Calculated properties

## hexagonal YPdAl
r²SCAN results
net moment per formula unit: 0.00 μB

## TlB3O5 (C2/c)
r²SCAN results
net moment per formula unit: 0.00 μB

## ReTe2Cl12 (P-1)
PBEsol+SOC results
remark: other calculations of this phase find no net moment
net moment per formula unit: 2.94 μB

## orthorhombic HfOF$_{2}$ (Pca2$_{1}$, no. 29)
GGA-PBE results
net moment per formula unit: 0.00 μB

## orthorhombic AuMo$_{2}$S$_{4}$Br (Pmm2, no. 25)
r2SCAN+rVV10 results
net moment per formula unit: 0.00 μB

## 12R-Ba₄CeMn₃O₁₂
r²SCAN results
net moment per formula unit: 0.00 μB

## hexagonal BaV$_{6}$O$_{11}$ (P6$_{3}$/mmc, no. 194)
r2SCAN+D3 results
net moment per formula unit: 10.00 μB

## vysotskite (PdS)
r²SCAN results
net moment per formula unit: 0.00 μB

## monoclinic Ca$_{8}$Mg$_{2}$Ni (C2/m, no. 12)
r²SCAN results
net moment per formula unit: 0.01 μB

## monoclinic NaLaScNbO$_{6}$ (C2/m, no. 12)
HSE results
net moment per formula unit: 0.00 μB

## IrSeBr (P-3)
r2SCAN+D4 results
net moment per formula unit: 0.00 μB

## wolframite-type InVO$_{4}$
r²SCAN results
net moment per formula unit: 0.00 μB

## Tl2Fe2O3 (P21/c)
PBE+U results
net moment per formula unit: 0.00 μB

## monoclinic Hg$_{2}$Cd$_{2}$ZnTe$_{5}$ (C2, no. 5)
r²SCAN results
net moment per formula unit: 0.00 μB

## cubic Zn$_{4}$SeS$_{3}$ (P$\bar{4}$3m, no. 215)
r²SCAN results
net moment per formula unit: 0.00 μB

## As2TeSeS (Cc)
optB86b-vdW results
net moment per formula unit: 0.00 μB

## tetragonal CuBS$_{2}$ (P$\bar{4}$m2, no. 115)
r2SCANh results
net moment per formula unit: 0.00 μB

## tetragonal CuIn$_{2}$AsS$_{2}$ (I$\bar{4}$m2, no. 119)
r²SCAN results
net moment per formula unit: 0.00 μB

## tetragonal MnCoCu₂Te₄ (P4̄2m, #111)
HSE results
net moment per formula unit: 0.00 μB

## cubic RbZnF$_{3}$
GGA-PBE results
net moment per formula unit: 0.00 μB

## triclinic AgTe$_{5}$ (P$\bar{1}$, no. 2)
r2SCAN+rVV10 results
net moment per formula unit: 0.00 μB

## BaInVF6 (P312)
optPBE-vdW results
remark: another spin order may be lower
net moment per formula unit: 2.00 μB

## monoclinic Pd$_{6}$Pt$_{3}$Cu (P2$_{1}$/m, no. 11)
r²SCAN results
remark: the magnetic order is undecided
net moment per formula unit: 2.04 μB

## monoclinic Ni$_{3}$Rh$_{4}$Ir$_{2}$ (C2/m, no. 12)
r²SCAN results
net moment per formula unit: 4.00 μB

## La3Ga5ZrO14 (P321)
r²SCAN results
net moment per formula unit: 0.00 μB

## rhombohedral Si(CN)Cl$_{3}$ (R3m, no. 160)
r2SCAN+D4 results
net moment per formula unit: 0.00 μB

## rhombohedral TlPbBiMg$_{3}$In$_{2}$O$_{12}$ (R3, no. 146)
r²SCAN results
net moment per formula unit: 0.00 μB

## monoclinic Ag$_{2}$Pt$_{3}$O$_{8}$ (C2/m, no. 12)
r²SCAN results
net moment per formula unit: 1.99 μB

## monoclinic LiNdS$_{2}$ (C2/m, no. 12)
r²SCAN results
remark: 4f moments left out
net moment per formula unit: 0.00 μB

## Pt4Ni4Ga (I4/mmm)
HSE results
net moment per formula unit: 4.29 μB

## LiCu3MgSi2S7 (Cc)
r²SCAN results
net moment per formula unit: 0.00 μB

## UGeTe4 (Cmc21)
r2SCAN+rVV10 results
net moment per formula unit: 0.00 μB